AlF$_{3}$ (No. 221), F monovacancy (V$_{F}$), Δμ at the growth limit of lowest defect ΔH$_{f}$ by r²SCAN with HSE06 band edges (remark: The perfect crystal gains by a distortion that a defect or a carrier set off in another calculation, so it is probably unstable at 0 K, and these numbers are for the undistorted form) => defect formation energy at the valence band maximum (q = +1) -4.86 eV, defect formation energy at the valence band maximum (q = 0) 2.12 eV, defect formation energy at the valence band maximum (q = -1) 9.83 eV
Ba4TeI4 (C2/m) by r²SCAN+rVV10 => wavelength of the reflectance dip 610 nm, reflectance at the dip 2 %
Mn$_{2}$CaO$_{5}$ (No. 59), at the lattice parameters of CaV$_{2}$O$_{5}$ by BEEF-vdW => electronic density of states near the Fermi level (within about 0.4 eV) 0.173 states/eV per atom, DOS spin polarization near E$_{F}$ 73.39 %, highest spin magnetic moment among all atomic sites 2.624 μB
Co$_{2}$MnB$_{4}$ (No. 71), parallel spin alignment by PBEsol => average volume per atom 7 Å^3/atom
Ni4O(PO4)2 (P21/c) by r²SCAN+U shifted to the HSE06 gap => static index of refraction (electronic only) 1.81, electronic part of the relative permittivity (ε$_{el}$) 3.29, index of refraction n for 589 nm light 1.84, birefringence Δn at long wavelengths 0.016, birefringence value (Δn) at λ = 589 nm 0.018, Abbe number 43
NiSc$_{2}$Si$_{2}$ (No. 127) by r²SCAN => free-carrier plasma energy without interband screening 2.26 eV, smallest principal value of unscreened ħω_p 2.04 eV, ħω of the lowest plasmon 17.06 eV, total solar absorptance of an opaque surface 50 %, T$_{vis}$ of a 10 nm film 20 %, hyperbolic bandwidth 0.00 eV
Rh$_{6}$Mg$_{5}$Te (No. 65) by r²SCAN => hyperbolic bandwidth 0.00 eV, mean interband ε″ (800–2500 nm) 29
Ba$_{3}$Sb$_{2}$P (No. 189) by r²SCAN+rVV10 => calculated min. direct gap (incl. SOC) 0.84 eV
Rb2Li5B7O14 (Ama2) by r²SCAN => conduction-band effective mass 0.62 m0
Al$_{2}$Ir$_{3}$Ti (No. 123) by r²SCAN => ratio of the two largest principal plasma energies (smaller/larger) 0.85, solar absorptance α$_{s}$ (flat surface) 47 %, light transmittance τ$_{v}$ of a layer of thickness 10 nm under daylight illumination 26 %, Q$_{LSP}$ (−ε′/ε″) at 633 nm 0.00, optical reflectivity at a wavelength of 633 nm 52 %, reflectivity difference ΔR between polarisations at λ = 633 nm 19 points
ZnSnB$_{2}$O$_{6}$ (0001) (No. 148) by r²SCAN => surface energy σ 0.9 J m⁻²
La5RuSe4 (I4/m) by r²SCAN+rVV10 => stiffness matrix element C$_{16}$ 13.6 GPa